DFT results

Crystal & Symmetry & Case & Method & Remark & Result \\
\hline
In4AsP3 & Amm2 & point defect Si_P, Wyckoff position 2b at (0.5, 0, 0.37), most favourable chemical potential limit for the defect & r2SCAN+rVV10 with HSE06 band edges & - & formation energy at the VBM for charge state +1 2.17 eV; formation energy at the VBM for charge state 0 1.47 eV; formation energy at the VBM for charge state -1 1.49 eV \\
C14H10N6S4Zn & P21212 & C vacancy, site 4c at 0.1 0.3 0.12, in equilibrium with the phases into which the crystal would decompose & r2SCAN+rVV10 with HSE06 band edges & further charges may be stable & formation energy at the VBM for charge state +1 0.05 eV; formation energy at the VBM for charge state 0 0.53 eV; formation energy at the VBM for charge state -2 6.23 eV \\
SnGeO4 & Cmmm & point defect Sb_Ge, under the most favorable growth conditions for the defect & r2SCAN with HSE06 band edges & further charges may be stable & formation energy at the VBM for charge state +1 -2.77 eV \\
Ba2ZnN2 & I4/mmm & point defect V_N, under the most favorable growth conditions for the defect & r2SCAN with HSE06 band edges & further charges may be stable & formation energy at the VBM for charge state +1 -0.94 eV \\
LaSe2 & P2_1/c & point defect Cl_Se, 4e (0.13, 0.74, 0.13), under optimal growth conditions for forming this defect & r2SCAN+rVV10 with HSE06 band edges & further charges may be stable & formation energy at the VBM for charge state +1 0.40 eV; formation energy at the VBM for charge state 0 1.06 eV \\
SrLaAgSe2S & Cmcm & point defect Mg_La, under the most favorable growth conditions for the defect & r2SCAN+rVV10 with HSE06 band edges & further charges may be stable & formation energy at the VBM for charge state 0 1.62 eV; formation energy at the VBM for charge state -1 1.94 eV \\
wurtzite-stannite Ag2HgSnSe4 & - & point defect Hg_Ag, under the most favorable growth conditions for the defect & r2SCAN+rVV10 with HSE06 band edges & - & formation energy at the VBM for charge state +1 -0.24 eV; formation energy at the VBM for charge state 0 0.18 eV \\
hexagonal Y2O2S & P-3m1 & point defect Y_i, under the most favorable growth conditions for the defect & r2SCAN with HSE06 band edges & - & formation energy at the VBM for charge state +3 -3.12 eV; formation energy at the VBM for charge state +2 -0.68 eV; formation energy at the VBM for charge state +1 2.03 eV; formation energy at the VBM for charge state 0 5.74 eV; formation energy at the VBM for charge state -1 9.73 eV; formation energy at the VBM for charge state -2 13.89 eV \\
pyrochlore Y2Ge2O7 & Fd-3m & interstitial H, in the growth that favours it most & r2SCAN with HSE06 band edges & - & formation energy at the VBM for charge state +1 -1.60 eV; formation energy at the VBM for charge state -1 6.68 eV \\
BaWTeO5F2 & P2_1/c & point defect Cl_O, 4e (0.27, 0.74, 0.77), under optimal growth conditions for forming this defect & r2SCAN with HSE06 band edges & - & formation energy at the VBM for charge state +1 -1.17 eV; formation energy at the VBM for charge state 0 1.80 eV; formation energy at the VBM for charge state -1 6.23 eV \\
SrCa2Se3 & P-3m1 & point defect Se_i, under the most favorable growth conditions for the defect & r2SCAN+rVV10 with HSE06 band edges & - & formation energy at the VBM for charge state +2 1.48 eV; formation energy at the VBM for charge state +1 1.54 eV; formation energy at the VBM for charge state 0 1.90 eV; formation energy at the VBM for charge state -1 5.12 eV; formation energy at the VBM for charge state -2 7.90 eV \\
pre-perovskite PbTiO3 & - & point defect V_Ti, under the most favorable growth conditions for the defect & r2SCAN with HSE06 band edges & - & formation energy at the VBM for charge state +2 2.40 eV; formation energy at the VBM for charge state +1 3.31 eV; formation energy at the VBM for charge state 0 3.59 eV; formation energy at the VBM for charge state -1 5.21 eV; formation energy at the VBM for charge state -2 6.21 eV; formation energy at the VBM for charge state -4 10.18 eV \\
SnSiSe3 & P21/c & interstitial Se, in the growth that favours it most & r2SCAN+rVV10 with HSE06 band edges & - & formation energy at the VBM for charge state +2 0.36 eV; formation energy at the VBM for charge state +1 0.76 eV; formation energy at the VBM for charge state 0 1.28 eV; formation energy at the VBM for charge state -2 3.12 eV \\
Mg5SeS4 & I4/mmm & point defect F_Se, under the most favorable growth conditions for the defect & r2SCAN with HSE06 band edges & - & formation energy at the VBM for charge state +1 -1.51 eV \\
Mg2HgTe3 & Cc & Al on Mg's site, site 4a at 0 0.08 0, in the growth that favours it most & r2SCAN+rVV10 with HSE06 band edges & - & formation energy at the VBM for charge state +1 -0.91 eV; formation energy at the VBM for charge state -1 2.85 eV \\
PtSnSe & Pca2_1 & point defect I_Se, under the most favorable growth conditions for the defect & r2SCAN with HSE06 band edges & further charges may be stable & formation energy at the VBM for charge state +1 1.07 eV; formation energy at the VBM for charge state 0 1.71 eV \\
Bi4Cu4S9 & Pnma & point defect N_S, Wyckoff position 4c at (0.19, 0.25, 0.25), growth conditions giving the defect its lowest formation energy & r2SCAN with HSE06 band edges & - & formation energy at the VBM for charge state -1 3.46 eV \\
AgAlGe2O6 & C2/c & point defect Mn_Al, μ_i fixed by the host's decomposition phases & r2SCAN with HSE06 band edges & further charges may be stable & formation energy at the VBM for charge state +2 1.70 eV; formation energy at the VBM for charge state -1 3.39 eV \\
alpha-B & R-3m & Si on B's site, site 18h at 0.14 0.86 0.14, in the growth that favours it most & r2SCAN with HSE06 band edges & - & formation energy at the VBM for charge state +1 1.48 eV; formation energy at the VBM for charge state 0 2.59 eV; formation energy at the VBM for charge state -1 4.28 eV \\
HgCd7Te8 & F-43m & point defect Cd_Hg, under the most favorable growth conditions for the defect & r2SCAN+rVV10 with HSE06 band edges & - & formation energy at the VBM for charge state 0 -0.02 eV \\
SrAl2Se4 & Cccm & point defect Fe_Al, under the most favorable growth conditions for the defect & r2SCAN+rVV10 with HSE06 band edges & - & formation energy at the VBM for charge state +2 0.39 eV; formation energy at the VBM for charge state +1 0.06 eV; formation energy at the VBM for charge state 0 0.33 eV; formation energy at the VBM for charge state -1 2.38 eV; formation energy at the VBM for charge state -2 6.03 eV; formation energy at the VBM for charge state -3 11.04 eV \\
Y2(CN2)3 & C2/m & point defect Ca_Y, μ_i fixed by the host's decomposition phases & r2SCAN with HSE06 band edges & further charges may be stable & formation energy at the VBM for charge state 0 2.05 eV; formation energy at the VBM for charge state -1 2.96 eV \\
Ba3ZnON2 & P4/mmm & point defect N_O, under the most favorable growth conditions for the defect & r2SCAN with HSE06 band edges & - & formation energy at the VBM for charge state 0 1.17 eV \\
orthorhombic Bi2SiO5 & Cmc2_1 & point defect N_O, Wyck. 4a, frac. coords. 0 0.48 0.7, most defect-favoring growth limit & r2SCAN with HSE06 band edges & - & formation energy at the VBM for charge state +2 3.44 eV; formation energy at the VBM for charge state 0 3.55 eV; formation energy at the VBM for charge state -1 5.01 eV \\